DFT results

When Sr7Y6SeF30 [R-3] is calculated with DFT-r2SCAN, the field gradient Vzz (Y) is 5.05 ×10²¹ V/m², the field gradient's asymmetry (Y) is 0.30, the field gradient Vzz (Se) is 2.81 ×10²¹ V/m² and the field gradient's asymmetry (Se) is 0.00. We ran DFT-r2SCAN on Hf₂FeIr₂CuGa₂ [P4̄m2] and found that its field gradient Vzz (Fe) is -0.86 ×10²¹ V/m² and its field gradient's asymmetry (Fe) is 0.00. We ran DFT-r2SCAN on Na₂Y₂HfS₆ [C2/m] and found that its field gradient Vzz (Na) is -0.28 ×10²¹ V/m², its field gradient's asymmetry (Na) is 0.10, its quadrupole coupling size (Na) is 0.716 MHz, its highest NQR line (Na) is 0.359 MHz, its field gradient Vzz (Y) is 2.32 ×10²¹ V/m² and its field gradient's asymmetry (Y) is 0.20. When NiPd2Se4 [C2/m] is calculated with DFT-r2SCAN, the field gradient Vzz (Ni) is 2.90 ×10²¹ V/m², the field gradient's asymmetry (Ni) is 0.92, the quadrupole coupling size (Ni) is 11.4 MHz and the highest NQR line (Ni) is 6.45 MHz. When LaRh₂Ga₅ [Immm] is calculated with DFT-r2SCAN, the field gradient Vzz (La) is 11.9 ×10²¹ V/m², the field gradient's asymmetry (La) is 0.04, the quadrupole coupling size (La) is 59.1 MHz, the highest NQR line (La) is 12.7 MHz, the field gradient Vzz (Rh) is -2.41 ×10²¹ V/m² and the field gradient's asymmetry (Rh) is 0.87. We ran DFT-r2SCAN on Ti₅Sn₃Se [P6₃/mcm] and found that its field gradient Vzz (Sn) is 13.0 ×10²¹ V/m², its field gradient's asymmetry (Sn) is 0.67, its field gradient Vzz (Se) is -2.97 ×10²¹ V/m² and its field gradient's asymmetry (Se) is 0.00. We ran DFT-r2SCAN on UGeS [P4/nmm] and found that its field gradient Vzz (Ge) is -21.3 ×10²¹ V/m², its field gradient's asymmetry (Ge) is 0.00, its quadrupole coupling size (Ge) is 101 MHz, its highest NQR line (Ge) is 16.8 MHz, its field gradient Vzz (S) is -0.93 ×10²¹ V/m² and its field gradient's asymmetry (S) is 0.00. When CuSnSbSe₃ [P2₁/m] is calculated with r²SCAN+rVV10, the field gradient Vzz (Cu) is -1.16 ×10²¹ V/m², the field gradient's asymmetry (Cu) is 0.05, the quadrupole coupling size (Cu) is 6.18 MHz, the highest NQR line (Cu) is 3.09 MHz, the field gradient Vzz (Sn) is 4.09 ×10²¹ V/m² and the field gradient's asymmetry (Sn) is 0.02.